Q: What does BEEF-vdW give for RbKBi2F8 (space group C2/m)?
A: The volume of the conventional unit cell (24 atoms) is 456.4 Å³ and the volume per atom is 19.01 Å³.

Task: estimate the PET-MAD-S 1.6 (machine-learned potential) result for In5Ga2As3P4 (space group No. 160).
Answer: unit-cell volume (hexagonal axes) 1062 Å³ and number of formula units Z 3

Task: estimate the r2SCAN+rVV10 result for BeSe2O5 (space group No. 5).
Answer: unit cell volume (16 atoms) 219.7 Å³

Task: estimate the LDA result for Cu4InGa3O8 (space group No. 164).
Answer: unit cell volume (16 atoms) 182.1 Å³

Task: estimate the r2SCAN+rVV10 result for YScAsTe (space group No. 160).
Answer: volume of the conventional unit cell (hexagonal axes) 296.2 Å³ and number of atoms in the cell 12

Q: What does mBEEF give for In2GaP3 (space group No. 119)?
A: The unit cell volume (12 atoms) is 287.1 Å³ and the volume per atom is 23.92 Å³.

Q: What does r2SCAN give for CdBe4S3Se2 (space group No. 160)?
A: The volume of the conventional unit cell (hexagonal axes, Z = 3) is 524.9 Å³.

Task: estimate the PET-MAD-S 1.6+D3(BJ) (machine-learned potential) result for Mg3Sb2 (space group P-3m1).
Answer: volume of the unit cell 127.5 Å³ and number of atoms in the cell 5

Task: estimate the r2SCAN+SOC result for TiCu4Al (space group No. 65).
Answer: volume of the conventional unit cell 151.8 Å³ and number of formula units Z 2

Task: estimate the PBEsol result for LiGa2Al2 (space group No. 139).
Answer: conventional cell volume (10 atoms) 184.0 Å³ and volume per atom 18.40 Å³

Q: What does PBEsol give for rubidium (space group No. 70)?
A: The volume of the unit cell is 1442 Å³ and the number of atoms in the cell is 16.

Task: estimate the PBEsol result for Si3GeSn2 (space group No. 44).
Answer: volume of the conventional unit cell 298.6 Å³ and number of formula units Z 2

Q: What does PBE+D3(BJ) give for CdSnZn2O4 (space group No. 44)?
A: The unit cell volume is 252.1 Å³ and the number of formula units Z is 2.

Q: What does SevenNet-l3i5 (machine-learned potential) give for MgTiInC (space group No. 187)?
A: The conventional cell volume (Z = 2) is 133.0 Å³.

Q: What does r2SCAN give for NiRu5 (space group No. 38)?
A: The volume of the unit cell is 156.7 Å³ and the number of atoms in the cell is 12.

Task: estimate the rVV10 result for CsBiGeS4 (space group No. 14).
Answer: volume of the conventional unit cell (28 atoms) 811.7 Å³ and volume per atom 28.99 Å³